GaRhMoO6 (space group P42nm) | DFT-r2SCAN | effective hole mass parallel to the ab plane: 2.4 m_e
monoclinic K2AuU2Se6 (space group C2/m, No. 12) | r²SCAN+rVV10 shifted to the HSE06 gap | calculated excess of the optical onset over the energy gap: 0.07 eV | E_onset (direct absorption, α = 10/μm): 0.92 eV | direct contribution to the absorption coefficient at 589 nm: 10 per μm | limiting efficiency of a 0.5-micrometre-thick solar cell based on the direct absorption spectrum: 26.5 %
orthorhombic CaSnBi (space group Cmcm, No. 63), Sn-119 Mossbauer data | r²SCAN+rVV10 | Sn isomer shift relative to CaSnO3 or SnO2: 2.48 mm/s | Sn Mössbauer ΔEQ: 0.58 mm/s | Sn-site Vzz: -6.90 ×10²¹ V/m² | asymmetry parameter η of the Sn EFG tensor: 0.27
monoclinic K3Cd2OsO6 (space group C2/m, No. 12) | DFT-r2SCAN | ΔE_hull: 8 meV atom⁻¹ | E_coh: 3.92 eV atom⁻¹ | calculated density: 6.02 g/cm³ | formation enthalpy with spin-orbit coupling: -1.437 eV atom⁻¹
SnTe0.733As0.267 (space group Fm-3m), random alloy | r²SCAN+rVV10 | mixing enthalpy: 34.1 meV atom⁻¹ | interaction parameter Ω: 0.349 eV per shared site | calculated density: 6.60 g/cm³ | (V − V_Vegard)/V_Vegard: -0.4 %
rhombohedral Ge5HfN8 (space group R-3m, No. 166) | DFT-HSE06 | calculated smallest direct gap: 2.258 eV
Ta2GaB (space group P63/mmc) | DFT-HSE06 | calculated E_gap: 0.00 eV
rhombohedral InAlO3 (space group R-3, No. 148) | DFT-r2SCAN | In-site Vzz: 5.31 ×10²¹ V/m² | asymmetry parameter η of the In EFG tensor: 0.00 | absolute value of eQV_zz/h at the indium nucleus: 99.2 MHz | highest pure quadrupole resonance frequency of indium: 16.5 MHz | Al-site Vzz: 0.50 ×10²¹ V/m² | asymmetry parameter η of the Al EFG tensor: 0.00
hexagonal WRu3 (space group P-6m2, No. 187), dilute Al impurity | DFT-r2SCAN (remark: it replaces Ru) | ΔH_soln (at solute saturation): 0.66 eV | misfit volume ΔV: 0.8 Å³ per solute atom
trigonal BaSrCd2Zn2 (space group P-3m1, No. 164), on the lattice of BaSrAg2Zn2 | WC (remark: doubtful) | density of electronic states g(E) within roughly 0.2 eV on either side of the Fermi level: 0.761 states/eV per atom
cubic Mg3ZnO4 (space group P-43m, No. 215), Cl_O, 1 in 16 | r²SCAN+D3(BJ) | calculated widest gap in the density of states around EF: 3.201 eV | calculated HOMO-LUMO gap: 0.000 eV
Rb2LiNp3O12 (space group R-3m) | DFT-r2SCAN | O 2p electron count per atom (filled states): 4.4 | band center ε_2p − E_VBM of occupied O states: -2.39 eV
monoclinic Ba3LaPu2O9 (space group C2/m, No. 12) | DFT-r2SCAN | total magnetic moment per atom: 0.00 μB/atom
m-HfO2, nearest-neighbor Si_Hf–O_i pair | DFT-HSE06 | binding energy (Fermi level at the host's own trapped hole's level, positive if bound): 0.25 eV | binding energy (EF at midgap, positive if bound): 0.96 eV | binding energy (neutral defects, positive if bound): 0.96 eV
rhombohedral CuGaF6 (space group R-3, No. 148), at 300 K | DFT-r2SCAN | a-axis lattice thermal conductivity: 12 W m-1 K-1 | b-axis lattice thermal conductivity: 12 W m-1 K-1 | κL along c: 18 W m-1 K-1
orthorhombic BaZn(CN2)2 (space group Pbca, No. 61) | DFT-r2SCAN | shear modulus: 20.7 GPa | Young modulus: 54.3 GPa | Poisson's ratio ν: 0.31 | calculated density: 3.84 g/cm³ | B: 45.2 GPa | universal anisotropic index: 0.65
Ga7AlAs8 (space group F-43m), As 3d5/2 core level | DFT-HSE06 | EB referred to the valence-band maximum (VBM): 39.99 eV
monoclinic PdNb2Se6 (space group C2/m, No. 12), +0.75% biaxial strain in the (100) plane | vdW-DF-cx | density of electronic states g(E) within roughly 0.2 eV on either side of the Fermi level: 0.555 states/eV per atom
monoclinic MoP2O7 (space group C2, No. 5) | DFT-HSE06 | calculated smallest direct gap: 1.99 eV
TiSb2(101) on a RbLaS2(10-14) substrate | r²SCAN+rVV10 (remark: this method failed a lab check: work of separation) | W_sep: 0.658 J/m²
ScPtP (space group F-43m) | TM (remark: doubtful: the gap is so narrow that the bands may be inverted) | electron band mass: 0.07 m_e
rhombohedral Nb6V (space group R-3, No. 148), -0.75% biaxial strain in the (0001) plane | DFT-PBEsol | density of electronic states g(E) within roughly 0.2 eV on either side of the Fermi level: 1.472 states/eV per atom | E(ε) − E(0): 1.139 meV atom⁻¹ | average in-plane stress (σxx + σyy)/2 (tensile > 0): -1.252 GPa
monoclinic CrPSeS3 (space group C2/m, No. 12) | DFT-HSE06 | electronic dielectric constant: 6.36 | index of refraction: 2.52 | refractive index anisotropy (Δn): 0.682 | normal-incidence reflectance below the band gap: 0.187 | electronic part of the polarisability (αel): 19.6 Å³ per formula unit
tetragonal NbGa2Al (space group I-4m2, No. 119) | r²SCAN+rVV10 | formation energy: -0.43 eV atom⁻¹